{"formula": "Hf2GeN", "sg": "P6_3/mmc", "xc": "AM05", "density of states within about 0.2 eV of the Fermi level [states/eV per atom]": 0.344}
{"formula": "WRh2Al", "sg": "P4/mmm", "case": "(100) biaxial strain, ε = -1%", "xc": "LDA", "density of states within about 0.2 eV of the Fermi level [states/eV per atom]": 0.288, "mean Fermi velocity [10⁵ m/s]": 6.370, "energy relative to the unstrained cell [meV/atom]": 4.870, "mean in-plane stress, positive in tension [GPa]": -5.765}
{"formula": "Nb7Ru", "sg": "Im-3m", "xc": "r2SCAN", "density of states within about 0.2 eV of the Fermi level [states/eV per atom]": 1.071}
{"formula": "CrIr3", "sg": "Pm-3m", "case": "(110) biaxial strain, ε = +0.75%", "xc": "PBEsol", "density of states within about 0.2 eV of the Fermi level [states/eV per atom]": 0.721, "mean Fermi velocity [10⁵ m/s]": 5.581, "spin polarisation near the Fermi level [%]": 41.00, "largest spin moment on one atom [μB]": 1.670, "energy relative to the unstrained cell [meV/atom]": 3.675, "mean in-plane stress, positive in tension [GPa]": 5.733}
{"formula": "HfCrN", "sg": "P4/nmm", "case": "(100) surface plane, slab thickness = 4.6 Å", "xc": "PBEsol+SOC", "remark": "doubtful", "density of states within about 0.2 eV of the Fermi level [states/eV per atom]": 0.648, "largest spin moment on one atom [μB]": 2.067, "largest orbital moment on one atom, in size [μB]": 0.014}
{"formula": "ZrPtSe2Te2", "sg": "P3m1", "xc": "rVV10", "density of states within about 0.2 eV of the Fermi level [states/eV per atom]": 0.236}
{"formula": "BaAgGa3", "sg": "I4mm", "xc": "TM", "remark": "doubtful: the cell isn't fully relaxed", "density of states within about 0.2 eV of the Fermi level [states/eV per atom]": 0.420}
{"formula": "Hf2TiSe3Te3", "sg": "P3m1", "xc": "HSE06+D3(BJ)", "density of states within about 0.2 eV of the Fermi level [states/eV per atom]": 0.182, "shear modulus (Hill average) [GPa]": 31.15, "Young's modulus (Hill average) [GPa]": 73.85, "elastic constant C11 [GPa]": 105.8, "elastic constant C12 [GPa]": 18.35, "elastic constant C13 [GPa]": 13.05}
{"formula": "hexagonal TiB2", "case": "(10-10) biaxial strain, ε = -1.2%", "xc": "HSEsol", "density of states within about 0.2 eV of the Fermi level [states/eV per atom]": 0.091, "energy relative to the unstrained cell [meV/atom]": 5.352, "mean in-plane stress, positive in tension [GPa]": -8.983}
{"formula": "Ta2Cd", "sg": "I4/mmm", "xc": "SOGGA", "density of states within about 0.2 eV of the Fermi level [states/eV per atom]": 1.091, "mean Fermi velocity [10⁵ m/s]": 3.183, "elastic constant C11 [GPa]": 191.0, "elastic constant C12 [GPa]": 204.1, "elastic constant C13 [GPa]": 121.4, "elastic constant C33 [GPa]": 192.1}
{"formula": "SrCu4P2", "sg": "R-3m", "xc": "WC", "density of states within about 0.2 eV of the Fermi level [states/eV per atom]": 0.233}
{"formula": "Hf3TiCN3", "sg": "P4/mmm", "case": "same cell size and shape as Hf3ZrCN3", "xc": "HSE06", "density of states within about 0.2 eV of the Fermi level [states/eV per atom]": 0.274}
{"formula": "VAuAl", "sg": "P63/mmc", "xc": "r2SCAN+rVV10", "remark": "not the ground state", "density of states within about 0.2 eV of the Fermi level [states/eV per atom]": 0.455, "spin polarisation near the Fermi level [%]": 32.96, "largest spin moment on one atom [μB]": 2.291}
{"formula": "Cu2SnTe3", "sg": "Imm2", "case": "pressurized to 2 GPa", "xc": "PBEsol", "density of states within about 0.2 eV of the Fermi level [states/eV per atom]": 0.133, "shear modulus (Hill average) [GPa]": 21.11, "Young's modulus (Hill average) [GPa]": 57.07, "Poisson's ratio (Hill average)": 0.352, "longitudinal speed of sound in a polycrystal [km/s]": 3.785, "transverse speed of sound in a polycrystal [km/s]": 1.811}
{"formula": "Au3GaTe4", "sg": "I-42m", "xc": "PBEsol", "density of states within about 0.2 eV of the Fermi level [states/eV per atom]": 0.530, "shear modulus (Hill average) [GPa]": 11.48, "Young's modulus (Hill average) [GPa]": 32.41, "elastic constant C11 [GPa]": 67.20, "elastic constant C12 [GPa]": 57.62, "elastic constant C13 [GPa]": 56.24}
{"formula": "AlMoN2", "sg": "Pmma", "case": "same cell size and shape as VMoN2", "xc": "SCAN", "density of states within about 0.2 eV of the Fermi level [states/eV per atom]": 0.359}